Crystal & Space group & Functional & Electron density-of-states effective mass (HSE06) [m_e] \\
\hline
ZnScGaO4 & P2/m & HSE06 with spin-orbit coupling where it matters, at 300 K & 0.37 \\